DFT results

| crystal | space group | case | experiment | functional | result |
|---|---|---|---|---|---|
| cuprite Cu2O | - | pressure: 4 GPa | Cu2O (cuprite, Pn-3m) at ambient pressure: band gap 2.2 eV | HSE06 | calculated electronic band gap 2.14 eV |
| AlK3F6 | R-3 | - | - | r2SCAN | density ρ 2.78 g/cm3; cohesive energy 4.58 eV/atom |
| PtHfSi | F-43m | ε_biax = +1.2% in the (001) plane | - | GW (G0W0@PBE) | calculated electronic band gap 1.54 eV |
| Bi4Na3Sb | P4/mmm | - | - | r²SCAN+rVV10 | density ρ 7.34 g/cm3; energy relative to the most stable decomposition products 67 meV atom⁻¹; cohesive energy 2.28 eV/atom; DOS at E_F 0.41 per eV per atom |
| D022 TiAl3 | I4/mmm | at 9 GPa | - | WC | DOS within ~0.2 eV of E_F 0.407 states/eV per atom; mean magnitude of the group velocity on the Fermi surface 4.772 10⁵ m/s |
| LiK5O2S | P4/mmm | - | - | r²SCAN+rVV10 | formation enthalpy -1.33 eV/atom |
| In3Zr | I4/mmm | - | - | r2SCAN | total magnetic moment per atom 0.00 μB/atom |
| ScRu2Si2 | Pbcm | - | - | r2SCAN | highest magnetic moment on any atom 0.66 μB; μ_0M_s 0.00 T; absolute DOS spin polarization at E_F 0.0 %; ferromagnetic stabilization energy relative to the lowest competing magnetic order -10 meV per magnetic atom |
| Ca2RbCsCl6 | P4/mmm | lattice parameters set to CsRbPb2Cl6 values | - | HSE06@PBE | calculated electronic band gap 6.14 eV |
| CsTlC4O4 | I-4m2 | - | - | r2SCAN | total magnetic moment per atom 0.00 μB/atom |
| Al6ZrSc | Fm-3m | - | - | r2SCAN | density ρ 3.64 g/cm3; energy relative to the most stable decomposition products 4 meV atom⁻¹; cohesive energy 4.41 eV/atom; DOS at E_F 0.26 per eV per atom |
| PbNaSb | P63mc | temperature: 300 | - | PET-OMAD, anharmonic (SCPH), at 300 K (on a structure that the potential relaxed and DFT didn't) | equilibrium volume at 300 K (SCPH, MLIP) 32.52 A^3/atom |